First-principles data

| compound | space group | functional | remark | result |
|---|---|---|---|---|
| AlNb3O24P6 | R3 | r²SCAN | signs depend on the cell's orientation | electro-optical coefficient r33 2.06 pm/V; electro-optical coefficient r11 1.26 pm/V; electro-optical coefficient r22 -0.74 pm/V; electro-optical coefficient r13 -0.67 pm/V; electro-optical coefficient r51 -0.22 pm/V; electro-optical coefficient r41 -0.21 pm/V |
| MgCd3Te4 | Amm2 | r2SCAN and r2SCAN+rVV10 | signs depend on the cell's orientation | electro-optical coefficient r51 -4.73 pm/V; electro-optical coefficient r13 -4.69 pm/V; electro-optical coefficient r42 4.52 pm/V; electro-optical coefficient r23 4.42 pm/V; electro-optical coefficient r33 -0.01 pm/V |
| AsO6SbSr | P312 | r²SCAN | signs depend on the cell's orientation | electro-optical coefficient r22 -0.67 pm/V; electro-optical coefficient r41 0.02 pm/V |
| ordered Ba0.5Ca1.5Si5O3N6 | P1 | r²SCAN | signs depend on the cell's orientation | electro-optical coefficient r61 -0.35 pm/V; electro-optical coefficient r11 0.34 pm/V; electro-optical coefficient r42 0.33 pm/V; electro-optical coefficient r13 -0.22 pm/V; electro-optical coefficient r23 -0.20 pm/V; electro-optical coefficient r41 -0.19 pm/V |
| Ba2BiInS5 | Cmc2_1 | r2SCAN and r2SCAN+rVV10 | signs depend on the cell's orientation | electro-optical coefficient r51 -3.84 pm/V; electro-optical coefficient r33 -1.37 pm/V; electro-optical coefficient r42 -0.86 pm/V; electro-optical coefficient r23 -0.77 pm/V; electro-optical coefficient r13 0.20 pm/V |
| Zn2VIO7 | Pc | r²SCAN | signs depend on the cell's orientation | electro-optical coefficient r13 -1.61 pm/V; electro-optical coefficient r62 0.88 pm/V; electro-optical coefficient r53 -0.53 pm/V; electro-optical coefficient r11 0.03 pm/V |
| Bi4O11V2 | Cm | r²SCAN | signs depend on the cell's orientation | electro-optical coefficient r11 -9.54 pm/V; electro-optical coefficient r62 -7.08 pm/V; electro-optical coefficient r33 6.96 pm/V; electro-optical coefficient r21 -5.98 pm/V; electro-optical coefficient r42 5.49 pm/V; electro-optical coefficient r31 -2.13 pm/V |
| C8H4O4Sn | C2 | r2SCAN and r2SCAN+rVV10 | signs depend on the cell's orientation | electro-optical coefficient r22 -0.50 pm/V; electro-optical coefficient r63 -0.44 pm/V |
| BaCa2O12Y6 | P-6 | r²SCAN | signs depend on the cell's orientation | electro-optical coefficient r11 -0.14 pm/V; electro-optical coefficient r22 0.02 pm/V |
| Bi12TiO20 | I23 | r²SCAN | signs depend on the cell's orientation | electro-optical coefficient r41 4.75 pm/V |